Computed values

Q: What does MACE-MPA-0 (machine-learned potential) give for AgIr2La2 [Cmmm] (remark: without LO-TO splitting)?
A: The top zone-centre optical mode is 138 cm^-1.

Task: estimate the r²SCAN result for SnRh2P [P21/c].
Answer: avg. Bader charge (Rh) -0.32 e, avg. Bader charge (Sn) 0.68 e and avg. Bader charge (P) -0.05 e

Task: estimate the HSE06 result for ordered CdGe0.5Si0.5P2 [I-4].
Answer: calculated minimum direct energy gap 2.08 eV

Task: estimate the r2SCAN+rVV10 result for AgLuEuTe3 [Cmcm].
Answer: energy above the hull (EAH) 27 meV/atom, E_coh per atom 4.27 eV atom⁻¹, ρ_calc 7.77 g/cm^3 and energy of formation including the spin-orbit interaction -1.311 eV atom⁻¹

Task: estimate the r²SCAN result for Pd2BaSb2 (101) [P4/nmm].
Answer: surface energy γ 0.72 J/m^2

Task: estimate the r2SCAN with HSE06 band edges result for O on As's site in Na3As [P63/mmc] (in the growth that favours it most).
Answer: charge-state +1 formation energy (EF at the VB maximum) 0.23 eV and charge-state 0 formation energy (EF at the VB maximum) 0.96 eV

Q: What does r²SCAN give for CdNi4Tm (100) [F-43m] (terminated by half a layer of Tm, with 2 Ni beneath)?
A: The isotropic surface stress f (tensile positive) is 1.6 N/m.

Q: What does r2SCAN+SOC give for Al2GaP2Sb (100) [I-4m2] (8.0 Å thin film)?
A: The surface IP is 5.05 eV.

Task: estimate the r²SCAN result for FeRh2Si [P4/mmm].
Answer: reflectance dip wavelength 440 nm and reflectance at the dip 47 %

Task: estimate the HSE06 result for Sc4Ru2NiGa [R-3m] (remark: doubtful: it includes the strain energy of another functional's geometry).
Answer: heat of formation -0.69 eV atom⁻¹

Task: estimate the r2SCAN+rVV10 result for C26H32N2 [P-1].
Answer: C 2p PDOS per atom integrated over occupied states 2.8, VBM-referenced center of mass of the occupied C 2p partial DOS -5.31 eV, H 1s PDOS per atom integrated over occupied states 0.7, VBM-referenced center of mass of the occupied H 1s partial DOS -5.57 eV, N 2p PDOS per atom integrated over occupied states 3.4 and VBM-referenced center of mass of the occupied N 2p partial DOS -4.02 eV

Task: estimate the r2SCAN+rVV10 result for amorphous 36.1Al2O3–49GeO2–15SrO (mol%) (remark: a learned potential made the glass).
Answer: density d 3.85 g/cm^3

Q: What does r2SCAN+rVV10 give for monoclinic Ni3Sn4(001) on a cubic GeTe(100) substrate?
A: The minimum distance across the interface d_min is 2.30 angstrom and the interfacial dipole shift is 0.148 eV.

Q: What does r2SCAN+rVV10 give for IrHgTlCl6 [P312]?
A: The heat of formation is -0.88 eV atom⁻¹.

Q: What does r²SCAN give for In4AgLa5 [P4/mmm]?
A: The 11 component of the elastic stiffness tensor in Voigt notation is 65.5 GPa, the 12 component of the elastic stiffness tensor in Voigt notation is 34.7 GPa, the 13 component of the elastic stiffness tensor in Voigt notation is 47.4 GPa, the 33 component of the elastic stiffness tensor in Voigt notation is 71.5 GPa, the 44 component of the elastic stiffness tensor in Voigt notation is 33.7 GPa and the 66 component of the elastic stiffness tensor in Voigt notation is 35.7 GPa.

Q: What does r²SCAN give for Ga4Ni8Sc3 [Fm-3m]?
A: The L* (CIELAB colour) is 80, the CIELAB a* is 0.00, the b* coordinate in CIELAB colour space is 8 and the metric chroma C*ab is 8.